DFT results

formula; space group; case; functional; result
Zr4TiRu5; P4/mmm; -; r²SCAN; "plasma frequency 4.51 eV; RMS Fermi velocity 7.26 ×10⁵ m/s; figure of merit ρ_0λ 18.0 ×10⁻¹⁶ Ω m²; ω_p,min 4.28 eV; ω_p,max 4.62 eV; ρ × λ (best axis) 17.3 ×10⁻¹⁶ Ω m²"
AsPSe3; Ima2; -; r2SCAN+rVV10; electron effective mass 1.10 m0
PtRuSn2Ta2; No. 122; vacancy on the Sn sublattice (VSn); DD-RSH-CAM; "(+2/+1) charge transition level above the VBM 0.39 eV; (+2/+1) charge transition level below the CBM 0.88 eV; (+1/0) charge transition level above the VBM 0.53 eV; (+1/0) charge transition level below the CBM 0.73 eV; (0/-1) charge transition level above the VBM 0.74 eV; (0/-1) charge transition level below the CBM 0.53 eV"
H4Hg2P2BrCl; Pmm2; -; MACE-MPA-0+D3(BJ) (machine-learned potential); E_f -0.3 eV atom⁻¹
Cl2Fe2O5Sr3; No. 139; -; r2SCAN+U; "strontium phonon band centre 129 cm^-1; iron phonon band centre 264 cm^-1; oxygen phonon band centre 375 cm^-1; chlorine phonon band centre 162 cm^-1"
ordered Cd0.8Zn0.2O; No. 79; -; HSE06+SOC; "intrinsic electron or hole concentration at 600 K 2.9e+15 per cm³; intrinsic electron or hole concentration at 900 K 1.7e+17 per cm³"
GaGe2LaO7; No. 14; -; HSE; calculated band gap 4.9 eV
Cu2TeS; P-4m2; -; r²SCAN; "Cu 3d contribution to N(E_F) in states per eV per Cu atom 0.37; Te 5s contribution to N(E_F) in states per eV per Te atom 0.016; Te 5p contribution to N(E_F) in states per eV per Te atom 0.92; S 3p contribution to N(E_F) in states per eV per S atom 0.49"